We ran DFT (r2SCAN) on ZrCuSiAs-type LaZnAsO (space group P4/nmm) (at 600 K) and found that its grain-interior phonon thermal conductivity parallel to a at 100 nm grain size is 3.1 W/m-K, its b-axis lattice thermal conductivity of a single 100 nm grain is 3.1 W/m-K and its κL along c in a single 100 nm grain is 0.97 W/m-K.
When MnCrGeO6 (space group P42nm) (at 300 K) is calculated with r2SCAN+U, the grain-interior phonon thermal conductivity parallel to a at 100 nm grain size is 14 W/m-K, the b-axis lattice thermal conductivity of a single 100 nm grain is 14 W/m-K and the κL along c in a single 100 nm grain is 16 W/m-K.
When monoclinic GaAlS₃ (space group Cc) (at a temperature of 300 K) is calculated with DFT (r2SCAN), the grain-interior phonon thermal conductivity parallel to a at 100 nm grain size is 4.2 W/m-K, the b-axis lattice thermal conductivity of a single 100 nm grain is 3.3 W/m-K and the κL along c in a single 100 nm grain is 5.5 W/m-K.
We ran r2SCAN+rVV10 on orthorhombic BaTb₂S₄ (space group Pnma) (at a temperature of 600 K) and found that its grain-interior phonon thermal conductivity parallel to a at 100 nm grain size is 0.97 W/m-K, its b-axis lattice thermal conductivity of a single 100 nm grain is 2.0 W/m-K and its κL along c in a single 100 nm grain is 1.1 W/m-K.
We ran r2SCAN+U on triclinic SnV₃O₈ (space group P1) (at a temperature of 600 K) and found that its grain-interior phonon thermal conductivity parallel to a at 100 nm grain size is 4.1 W/m-K, its b-axis lattice thermal conductivity of a single 100 nm grain is 4.3 W/m-K and its κL along c in a single 100 nm grain is 3.4 W/m-K.
When triclinic Li₃BP₂O₈ (space group P1̄) (at a temperature of 600 K) is calculated with DFT (r2SCAN), the grain-interior phonon thermal conductivity parallel to a at 100 nm grain size is 2.0 W/m-K, the b-axis lattice thermal conductivity of a single 100 nm grain is 2.0 W/m-K and the κL along c in a single 100 nm grain is 2.1 W/m-K.
When BaSiO3 (space group C2/c) (at 300 K) is calculated with DFT (r2SCAN), the grain-interior phonon thermal conductivity parallel to a at 100 nm grain size is 1.7 W/m-K, the b-axis lattice thermal conductivity of a single 100 nm grain is 1.6 W/m-K and the κL along c in a single 100 nm grain is 1.9 W/m-K.
When monoclinic PtGeSe₄ (space group C2/m) (at a temperature of 300 K) is calculated with r2SCAN+rVV10, the grain-interior phonon thermal conductivity parallel to a at 100 nm grain size is 1.2 W/m-K, the b-axis lattice thermal conductivity of a single 100 nm grain is 13 W/m-K and the κL along c in a single 100 nm grain is 11 W/m-K.
When LaAsO4 (space group I41/a) (at 300 K) is calculated with DFT (r2SCAN), the grain-interior phonon thermal conductivity parallel to a at 100 nm grain size is 4.9 W/m-K, the b-axis lattice thermal conductivity of a single 100 nm grain is 4.9 W/m-K and the κL along c in a single 100 nm grain is 3.6 W/m-K.
When tetragonal GeVO₄ (space group I4₁md) (at a temperature of 600 K) is calculated with r2SCAN+U, the grain-interior phonon thermal conductivity parallel to a at 100 nm grain size is 5.9 W/m-K, the b-axis lattice thermal conductivity of a single 100 nm grain is 5.9 W/m-K and the κL along c in a single 100 nm grain is 7.8 W/m-K.
When monoclinic Pr₂Ta₂O₇Cl₂ (space group C2/m) (at a temperature of 300 K) is calculated with DFT (r2SCAN), the grain-interior phonon thermal conductivity parallel to a at 100 nm grain size is 2.9 W/m-K, the b-axis lattice thermal conductivity of a single 100 nm grain is 8.5 W/m-K and the κL along c in a single 100 nm grain is 2.8 W/m-K.
We ran r2SCAN+U on BaFeRhO6 (space group P312) (at 600 K) and found that its grain-interior phonon thermal conductivity parallel to a at 100 nm grain size is 3.1 W/m-K, its b-axis lattice thermal conductivity of a single 100 nm grain is 3.1 W/m-K and its κL along c in a single 100 nm grain is 1.3 W/m-K.
When tetragonal La₂ReO₅ (space group I4/m) (at a temperature of 300 K) is calculated with DFT (r2SCAN), the grain-interior phonon thermal conductivity parallel to a at 100 nm grain size is 3.4 W/m-K, the b-axis lattice thermal conductivity of a single 100 nm grain is 3.4 W/m-K and the κL along c in a single 100 nm grain is 3.8 W/m-K.
When Zn3BeS4 (space group R3m) (at 300 K) is calculated with DFT (r2SCAN), the grain-interior phonon thermal conductivity parallel to a at 100 nm grain size is 9.6 W/m-K, the b-axis lattice thermal conductivity of a single 100 nm grain is 9.6 W/m-K and the κL along c in a single 100 nm grain is 5.5 W/m-K.
We ran r2SCAN+rVV10 on Ba2ScGaS5 (space group Cmc21) (at 300 K) and found that its grain-interior phonon thermal conductivity parallel to a at 100 nm grain size is 3.6 W/m-K, its b-axis lattice thermal conductivity of a single 100 nm grain is 0.88 W/m-K and its κL along c in a single 100 nm grain is 1.2 W/m-K.
When trigonal LiMgAlF₆ (space group P321) (at a temperature of 300 K) is calculated with DFT (r2SCAN), the grain-interior phonon thermal conductivity parallel to a at 100 nm grain size is 4.4 W/m-K, the b-axis lattice thermal conductivity of a single 100 nm grain is 4.4 W/m-K and the κL along c in a single 100 nm grain is 4.6 W/m-K.
When monoclinic Ra₂MnCl₆ (space group P2₁/c) (at a temperature of 300 K) is calculated with r2SCAN+U+rVV10, the grain-interior phonon thermal conductivity parallel to a at 100 nm grain size is 0.58 W/m-K, the b-axis lattice thermal conductivity of a single 100 nm grain is 0.53 W/m-K and the κL along c in a single 100 nm grain is 0.67 W/m-K.
We ran DFT (r2SCAN) on rhombohedral Sr₃N₂ (space group R3̄) (at a temperature of 300 K) and found that its grain-interior phonon thermal conductivity parallel to a at 100 nm grain size is 2.7 W/m-K, its b-axis lattice thermal conductivity of a single 100 nm grain is 2.7 W/m-K and its κL along c in a single 100 nm grain is 1.5 W/m-K.
When BaBi2Al4O12 (space group I4/m) (at 600 K) is calculated with DFT (r2SCAN), the grain-interior phonon thermal conductivity parallel to a at 100 nm grain size is 1.9 W/m-K, the b-axis lattice thermal conductivity of a single 100 nm grain is 1.9 W/m-K and the κL along c in a single 100 nm grain is 2.6 W/m-K.
We ran DFT (r2SCAN) on orthorhombic Y₃CrS₆ (space group Pnnm) (at a temperature of 600 K) and found that its grain-interior phonon thermal conductivity parallel to a at 100 nm grain size is 0.89 W/m-K, its b-axis lattice thermal conductivity of a single 100 nm grain is 1.1 W/m-K and its κL along c in a single 100 nm grain is 2.3 W/m-K.
We ran r2SCAN+rVV10 on Rb6MgS4 (space group P63mc) (at 300 K) and found that its grain-interior phonon thermal conductivity parallel to a at 100 nm grain size is 0.65 W/m-K, its b-axis lattice thermal conductivity of a single 100 nm grain is 0.65 W/m-K and its κL along c in a single 100 nm grain is 0.70 W/m-K.
When monoclinic MgMnO(PO₄) (space group Cc) (at a temperature of 600 K) is calculated with r2SCAN+U, the grain-interior phonon thermal conductivity parallel to a at 100 nm grain size is 2.1 W/m-K, the b-axis lattice thermal conductivity of a single 100 nm grain is 2.3 W/m-K and the κL along c in a single 100 nm grain is 2.4 W/m-K.
We ran DFT (r2SCAN) on monoclinic OsSbSe (space group P2₁/c) (at a temperature of 600 K) and found that its grain-interior phonon thermal conductivity parallel to a at 100 nm grain size is 6.5 W/m-K, its b-axis lattice thermal conductivity of a single 100 nm grain is 5.8 W/m-K and its κL along c in a single 100 nm grain is 6.3 W/m-K.
When BaLaAgSe2S (space group Cmcm) (at 300 K) is calculated with r2SCAN+rVV10, the grain-interior phonon thermal conductivity parallel to a at 100 nm grain size is 2.0 W/m-K, the b-axis lattice thermal conductivity of a single 100 nm grain is 0.90 W/m-K and the κL along c in a single 100 nm grain is 1.5 W/m-K.
When trigonal Mg₃As₂ (at a temperature of 300 K) is calculated with DFT (r2SCAN), the grain-interior phonon thermal conductivity parallel to a at 100 nm grain size is 1.6 W/m-K, the b-axis lattice thermal conductivity of a single 100 nm grain is 1.6 W/m-K and the κL along c in a single 100 nm grain is 1.7 W/m-K.
We ran r2SCAN+rVV10 on monoclinic SrAgBiSe₃ (space group P2₁/m) (at a temperature of 300 K) and found that its grain-interior phonon thermal conductivity parallel to a at 100 nm grain size is 0.54 W/m-K, its b-axis lattice thermal conductivity of a single 100 nm grain is 0.94 W/m-K and its κL along c in a single 100 nm grain is 0.57 W/m-K.
We ran r2SCAN+U on monoclinic NaLiNi(PO₄)F (space group P2₁/c) (at a temperature of 300 K) and found that its grain-interior phonon thermal conductivity parallel to a at 100 nm grain size is 1.9 W/m-K, its b-axis lattice thermal conductivity of a single 100 nm grain is 2.1 W/m-K and its κL along c in a single 100 nm grain is 2.3 W/m-K.
When tetragonal Ba₂SrRuO₆ (space group I4/m) (at a temperature of 300 K) is calculated with DFT (r2SCAN), the grain-interior phonon thermal conductivity parallel to a at 100 nm grain size is 0.97 W/m-K, the b-axis lattice thermal conductivity of a single 100 nm grain is 0.97 W/m-K and the κL along c in a single 100 nm grain is 1.0 W/m-K.
When monoclinic Zn₃(BO₃)(PO₄) (space group Cm) (at a temperature of 300 K) is calculated with DFT (r2SCAN), the grain-interior phonon thermal conductivity parallel to a at 100 nm grain size is 1.5 W/m-K, the b-axis lattice thermal conductivity of a single 100 nm grain is 1.3 W/m-K and the κL along c in a single 100 nm grain is 1.8 W/m-K.
We ran r2SCAN+U on orthorhombic NiFeTa₄O₁₂ (space group Cmmm) (at a temperature of 300 K) and found that its grain-interior phonon thermal conductivity parallel to a at 100 nm grain size is 4.5 W/m-K, its b-axis lattice thermal conductivity of a single 100 nm grain is 4.7 W/m-K and its κL along c in a single 100 nm grain is 3.9 W/m-K.
We ran DFT (r2SCAN) on triclinic Lu₄Zr₃O₁₂ (space group P1̄) (at a temperature of 300 K) and found that its grain-interior phonon thermal conductivity parallel to a at 100 nm grain size is 2.9 W/m-K, its b-axis lattice thermal conductivity of a single 100 nm grain is 3.5 W/m-K and its κL along c in a single 100 nm grain is 2.9 W/m-K.
We ran DFT (r2SCAN) on 3R-AgRhO₂ (at a temperature of 300 K) and found that its grain-interior phonon thermal conductivity parallel to a at 100 nm grain size is 37 W/m-K, its b-axis lattice thermal conductivity of a single 100 nm grain is 37 W/m-K and its κL along c in a single 100 nm grain is 20 W/m-K.